DFT results

At the DFT-r2SCAN level, Ni$_{2}$MnGa (I4/mmm) shows a vibrational entropy (50 K) of 6.4 J/(mol K), a vibrational entropy (100 K) of 31.6 J/(mol K), a vibrational entropy (200 K) of 81.2 J/(mol K), a vibrational entropy (298 K) of 116.8 J/(mol K), a vibrational entropy (600 K) of 183.6 J/(mol K) and a vibrational entropy (1000 K) of 234.0 J/(mol K). According to DFT-r2SCAN, HfSn2 (Fddd) has an energy above hull of 5 meV/atom, a cohesive energy of 4.55 eV/atom, a states at Fermi level of 0.35 per eV per atom, an unenhanced Sommerfeld coefficient of 2.46 mJ/(mol K²), a density of 10.3 g/cm³ and a formation energy with spin-orbit coupling of -0.258 eV/atom. According to PBEsol+DMFT, Fe$_{2}$GaB$_{2}$ (Cmmm) has an electronic heat capacity coefficient γ of 28.360 mJ/(mol K²). At the DFT-r2SCAN level, Ti$_{3}$Co$_{2}$In (P4/mmm) shows an energy above hull of 42 meV/atom, a cohesive energy of 4.64 eV/atom, a states at Fermi level of 0.51 per eV per atom, an unenhanced Sommerfeld coefficient of 7.14 mJ/(mol K²) and a density of 6.83 g/cm³. According to DFT-PBEsol, MgHf$_{2}$Sn (P4/mmm) has a lowest optical phonon at the zone centre (negative if imaginary) of 123.4 cm⁻¹, a mean linear thermal expansion coefficient at 300 K of 10.20 10⁻⁶/K, a mean Grüneisen parameter at 300 K of 1.545, a heat capacity at constant pressure at 300 K of 98.64 J/(mol K) and an entropy at 298.15 K of 151.84 J/(mol K). According to PBEsol+DMFT, TaFeAs (P$\bar{6}$2m) has an electronic heat capacity coefficient γ of 19.122 mJ/(mol K²). At the DFT-PBEsol level, MgHfGa$_{2}$ (P4/mmm) shows a lowest optical phonon at the zone centre (negative if imaginary) of 125.7 cm⁻¹, a mean linear thermal expansion coefficient at 300 K of 13.42 10⁻⁶/K, a thermal expansion coefficient across the c axis at 300 K of 16.64 10⁻⁶/K, a thermal expansion coefficient along the c axis at 300 K of 6.988 10⁻⁶/K, a mean Grüneisen parameter at 300 K of 1.676 and a heat capacity at constant pressure at 300 K of 96.72 J/(mol K). According to DFT-r2SCAN, Hf2Pt (I4/mmm) has an energy above hull of 44 meV/atom, a cohesive energy of 6.94 eV/atom, a states at Fermi level of 0.47 per eV per atom, an unenhanced Sommerfeld coefficient of 3.30 mJ/(mol K²), a density of 15.89 g/cm³ and a formation energy with spin-orbit coupling of -0.792 eV/atom. At the PBEsol+DMFT level, TaNb$_{3}$Se$_{2}$ (P4mm) shows an electronic heat capacity coefficient γ of 9.390 mJ/(mol K²). At the DFT-PBEsol level, BaYAgS$_{3}$ (Cmcm) shows a lowest optical phonon at the zone centre (negative if imaginary) of 56.03 cm⁻¹, a mean linear thermal expansion coefficient at 300 K of 15.94 10⁻⁶/K, a mean Grüneisen parameter at 300 K of 1.620, a heat capacity at constant pressure at 300 K of 143.94 J/(mol K), an entropy at 298.15 K of 213.24 J/(mol K) and a mean electronic relative permittivity of 6.766. At the DFT-PBEsol level, hcp Ir (P63/mmc) shows an entropy at 298.15 K of 36.88 J/(mol K). Experiment gives Ir (fcc, Fm-3m) a standard entropy of 35.48 J/(mol K) (298.15 K). According to DFT-r2SCAN, Sr$_{2}$Mg$_{3}$Ag$_{2}$ (C2/m) has an energy above hull of 5 meV/atom, a cohesive energy of 2.28 eV/atom, a states at Fermi level of 0.47 per eV per atom, an unenhanced Sommerfeld coefficient of 7.77 mJ/(mol K²) and a density of 4.00 g/cm³. According to r²SCAN+rVV10, BiAsO$_{3}$ (P2$_{1}$/c) has a vibrational entropy (50 K) of 16.5 J/(mol K), a vibrational entropy (100 K) of 43.5 J/(mol K), a vibrational entropy (200 K) of 89.5 J/(mol K), a vibrational entropy (298 K) of 126.0 J/(mol K), a vibrational entropy (600 K) of 202.5 J/(mol K) and a vibrational entropy (1000 K) of 263.5 J/(mol K). At the PBEsol+DMFT level, MoS3 (Imma) shows an electronic heat capacity coefficient γ of 8.756 mJ/(mol K²). At the PBEsol+DMFT level, D019 Fe$_{3}$Ga (+2% [0001] uniaxial strain) shows an electronic heat capacity coefficient γ of 85.08 mJ/(mol K²). According to DFT-r2SCAN, CoPd$_{2}$Pt$_{5}$ (Fmmm) has an energy above hull of 17 meV/atom, a cohesive energy of 5.25 eV/atom, a states at Fermi level of 1.02 per eV per atom, an unenhanced Sommerfeld coefficient of 19.28 mJ/(mol K²), a density of 17.49 g/cm³ and a formation energy with spin-orbit coupling of -0.071 eV/atom. According to DFT-r2SCAN, PdAu$_{2}$Sn$_{2}$Sb$_{2}$ (C2/m) has an energy above hull of 15 meV/atom, a cohesive energy of 3.43 eV/atom, a states at Fermi level of 0.43 per eV per atom, an unenhanced Sommerfeld coefficient of 7.07 mJ/(mol K²), a density of 10.01 g/cm³ and a formation energy with spin-orbit coupling of -0.215 eV/atom. According to DFT-r2SCAN, Ti$_{6}$Rh$_{2}$Al (C2/m) has an energy above hull of 86 meV/atom, a cohesive energy of 5.21 eV/atom, a states at Fermi level of 0.96 per eV per atom, an unenhanced Sommerfeld coefficient of 20.34 mJ/(mol K²) and a density of 6.11 g/cm³. According to r²SCAN+rVV10, La$_{3}$AsPO (P2$_{1}$/m) has an energy above hull of 33 meV/atom, a cohesive energy of 5.92 eV/atom, a states at Fermi level of 0.36 per eV per atom, an unenhanced Sommerfeld coefficient of 5.10 mJ/(mol K²) and a density of 5.49 g/cm³. At the DFT-r2SCAN level, AgGe$_{2}$As$_{3}$ (Cc) shows a vibrational entropy (50 K) of 32.4 J/(mol K), a vibrational entropy (100 K) of 82.8 J/(mol K), a vibrational entropy (200 K) of 163.8 J/(mol K), a vibrational entropy (298 K) of 218.4 J/(mol K), a vibrational entropy (600 K) of 319.8 J/(mol K) and a vibrational entropy (1000 K) of 395.4 J/(mol K). At the PBEsol+DMFT level, NiAsTe (Pmn2$_{1}$) (same cell size and shape as NiAsSe) shows an electronic heat capacity coefficient γ of 3.777 mJ/(mol K²). At the PBEsol+DMFT level, ScZrCo$_{2}$ (Fm$\bar{3}$m) shows an electronic heat capacity coefficient γ of 15.004 mJ/(mol K²). According to DFT-r2SCAN, YBiRuO$_{6}$ (P$\bar{3}$1c) has an energy above hull of 112 meV/atom, a cohesive energy of 5.10 eV/atom, a states at Fermi level of 0.23 per eV per atom, an unenhanced Sommerfeld coefficient of 4.86 mJ/(mol K²), a density of 6.82 g/cm³ and a formation energy with spin-orbit coupling of -1.734 eV/atom. According to DFT-r2SCAN, Y$_{5}$In (Amm2) has an energy above hull of 94 meV/atom, a cohesive energy of 3.99 eV/atom, a states at Fermi level of 0.71 per eV per atom, an unenhanced Sommerfeld coefficient of 10.08 mJ/(mol K²) and a density of 5.00 g/cm³.